## NpSn$_{2}$F$_{8}$ (C2/m)
r²SCAN+rVV10 results
effective density of valence states at 300 K: 2.2e+20 per cm³
distance to the next valence band of its spin: 0.11 eV
distance to the valence top of the other spin: 0.78 eV

## NaCr(SO$_{4}$)$_{2}$ (P$\bar{3}$)
r²SCAN+U results
effective density of valence states at 300 K: 7.3e+20 per cm³
distance to the next valence band of its spin: 0.15 eV
distance to the valence top of the other spin: 0.67 eV

## Y$_{2}$CoPtO$_{6}$ (P2$_{1}$/c)
r²SCAN+U results
effective density of valence states at 300 K: 4e+19 per cm³
distance to the next valence band of its spin: 0.00 eV
distance to the valence top of the other spin: 0.14 eV

## K$_{2}$FePu$_{3}$O$_{12}$ (C2/m)
r2SCAN results
effective density of valence states at 300 K: 2.9e+20 per cm³
distance to the next valence band of its spin: 0.09 eV
distance to the valence top of the other spin: 0.74 eV

## Ca$_{2}$MnAl$_{2}$Si$_{3}$O$_{13}$ (P2$_{1}$/m)
r²SCAN+U results
effective density of valence states at 300 K: 1.7e+21 per cm³
distance to the next valence band of its spin: 0.00 eV
distance to the valence top of the other spin: 0.01 eV

## GdMn3V4O12 (R-3)
r²SCAN+U results
effective density of valence states at 300 K: 8.7e+20 per cm³
distance to the next valence band of its spin: 0.00 eV
distance to the valence top of the other spin: 2.50 eV